DFT results

BEEF-vdW gives orthorhombic Sr2PdPtSn6 (space group Amm2) (remark: doubtful: it includes the strain energy of another functional's geometry) a formation energy of -0.53 eV per atom. r²SCAN with HSE06 band edges predicts that a Zn vacancy in cubic Zn8TeSe7 (space group F-43m) (Wyckoff 16e, fractional coordinates (0.62, 0.62, 0.62), defect formation energy minimized over allowed chemical potentials) (remark: further charges may be stable) has a charge-state +2 formation energy (EF at the VB maximum) of 2.53 eV, a charge-state -1 formation energy (EF at the VB maximum) of 2.82 eV and a charge-state -2 formation energy (EF at the VB maximum) of 3.48 eV. r²SCAN shifted to the HSE06 gap predicts that monoclinic Y2CuPdO6 (space group P21/c) has a calculated energy difference ΔE (absorption onset minus band gap) of 0.28 eV, a direct absorption edge (α = 10 μm⁻¹) of 2.31 eV, an α at 589 nm (direct transitions only) of 0.00 per μm and a theoretical maximum power conversion efficiency of a 0.5 μm thick solar cell from direct absorption of 15.0 %. r²SCAN+U predicts that La5FeRe3O16 (space group P-1) has a magnitude of the Fe spin magnetic moment with spin-orbit coupling of 3.43 Bohr magnetons and a net spin moment with SOC of 2.05 μB per formula unit. HSE06+SOC predicts that conduction electrons in tetragonal BaScS2F (space group P4/mmm) has a thermopower S with 1e+18 carriers/cm³ at 600 K of -513 μV K⁻¹, a thermopower S with 1e+19 carriers/cm³ at 600 K of -317 μV K⁻¹, a thermopower S with 1e+20 carriers/cm³ at 600 K of -142 μV K⁻¹ and a thermopower S with 1e+21 carriers/cm³ at 600 K of -44 μV K⁻¹. r2SCAN gives Ti3NiIr2GaAl2 (space group Amm2) a mean atoms-in-molecules (AIM) basin volume for Ti of 9.7 Å3, a mean atoms-in-molecules (AIM) basin volume for Ni of 20.9 Å3, a mean atoms-in-molecules (AIM) basin volume for Ir of 25.8 Å3, a mean atoms-in-molecules (AIM) basin volume for Ga of 14.8 Å3 and a mean atoms-in-molecules (AIM) basin volume for Al of 7.7 Å3. r2SCAN gives Ruddlesden-Popper Sr2FeO4 (remark: the magnetic order is undecided) a net magnetic moment μ of 0.55 Bohr magnetons per atom. r²SCAN+rVV10 gives YPd3(111) (Pm-3m) deposited on SiO2(101) (I-42d) (remark: this method failed a lab check: work of separation) an interfacial work of separation of 1.24 J/m². r2SCAN predicts that tetragonal La2Pt4ZnGe3 (space group P-4m2) has a width of the energy range where the principal components of Re ε differ in sign of 0.00 eV and an average interband ε₂ between 800 and 2500 nm of 34. r2SCAN predicts that orthorhombic Cs5Au2O (space group Cmcm) has an energy above the ground-state hull of 70 meV per atom, an atomisation energy per atom of 2.20 eV per atom, a volumetric mass density of 4.18 g/cm³ and a heat of formation with spin-orbit effects included of -0.533 eV per atom. r²SCAN+rVV10 predicts that NaMgSnCl6 (space group P-31c) has a volume per atom of 24.8 Å3/atom. r2SCAN predicts that Sc4PdIn3 (space group P4/mmm) has a stiffness coefficient c11 of 105 GPa, a stiffness coefficient c12 of 60.8 GPa, a stiffness coefficient c13 of 67.8 GPa, a stiffness coefficient c33 of 100 GPa, a stiffness coefficient c44 of 56.0 GPa and a stiffness coefficient c66 of 48.2 GPa. DD-RSH-CAM predicts that Se vacancy in MgZnSe2 (space group P3m1) (site 1a at 0 0 0.62) (remark: further charges may be stable) has a transition level (2+/0) above Ev of 2.36 eV, a transition level (2+/0) below Ec of 1.24 eV, a transition level (0/2-) above Ev of 3.52 eV and a transition level (0/2-) below Ec of 0.08 eV. r2SCAN predicts that Mg2InN (space group R-3m) (remark: doubtful) has a D(E) averaged from about 0.4 eV below to about 0.4 eV above EF of 0.211 states/eV per atom. r2SCAN gives tetragonal CeRhSi3 (space group I4mm) a D(EF) of 0.41 per eV per atom. r²SCAN+rVV10 predicts that triclinic C12H10Cl2N2O6 (space group P-1) has a stiffness coefficient c24 of -2.4 GPa, a stiffness coefficient c25 of 6.0 GPa, a stiffness coefficient c26 of -3.4 GPa, a stiffness coefficient c34 of -2.3 GPa, a stiffness coefficient c35 of 6.1 GPa and a stiffness coefficient c36 of -2.6 GPa.